| compound | functional | volume in the random-phase approximation [Å^3/atom] |
|---|---|---|
| chalcopyrite GaLiTe2 | the RPA on the volume (on PBEsol's orbitals) | 29.37 |